Calculated properties

| compound | symmetry | case | theory | remark | result |
|---|---|---|---|---|---|
| tetragonal Mg5Pd4In | P4/mmm | - | DFT (r2SCAN) | metallic, and in good metals electrons carry most of the heat | B/G 2.77; longitudinal wave velocity 4.31 km/s; shear sound velocity 2.13 km/s; Debye sound velocity v_D 2.39 km/s; θ_D 276 K; lower limit of lattice thermal conductivity 0.72 W/m-K |
| monoclinic BaCrSeO6 | C2 | - | DFT (r2SCAN) | - | elastic constant C11 245 GPa; elastic constant C12 100 GPa; elastic constant C13 56.9 GPa; elastic constant C22 223 GPa; elastic constant C23 52.9 GPa; elastic constant C33 141 GPa |
| rhombohedral Ti8C5O3 | R-3m | - | DFT (r2SCAN) | - | imaginary dielectric function ε_2 (interband only) at 0.5 eV 62; imaginary dielectric function ε_2 (interband only) at 0.75 eV 23; imaginary dielectric function ε_2 (interband only) at 1 eV 11; imaginary dielectric function ε_2 (interband only) at 1.25 eV 11; imaginary dielectric function ε_2 (interband only) at 1.5 eV 14; imaginary dielectric function ε_2 (interband only) at 2 eV 9.3 |
| orthorhombic Bi(SeO3)Cl | P212121 | at 300 K | DFT (r2SCAN) | - | κ_lat (a axis) 0.67 W/m-K; lattice thermal conductivity along the b axis 1.3 W/m-K; lattice part of the thermal conductivity along c 1.1 W/m-K |
| triclinic Be2(BO3)(OH)·H2O | P1 | - | r2SCAN+rVV10 | - | 1s-projected electron count per H site in the occupied bands 0.4; centre of gravity of the occupied H 1s states with respect to the top of the valence band -5.75 eV; 2p-projected electron count per B site in the occupied bands 1.1; centre of gravity of the occupied B 2p states with respect to the top of the valence band -4.42 eV; 2p-projected electron count per O site in the occupied bands 5.0; centre of gravity of the occupied O 2p states with respect to the top of the valence band -2.96 eV |
| Sc3Ir2CuAl3 | P-62m | - | DFT (r2SCAN) | - | absolute value of the nuclear quadrupole coupling constant of aluminum 3.69 MHz; Al NQR frequency ν_NQR (highest line) 1.10 MHz |
| tetragonal ordered Mg0.2Cd0.8Se | I-4 | electrons | HSE06 + SOC | - | S at carrier concentration 1e+18 cm⁻³ and T = 600 K -334 μV/K; S at carrier concentration 1e+19 cm⁻³ and T = 600 K -154 μV/K; S at carrier concentration 1e+20 cm⁻³ and T = 600 K -47 μV/K |
| rhombohedral TiP2S6 | R3 | - | r2SCAN+D3(BJ) | - | CBM effective mass 1.60 m0 |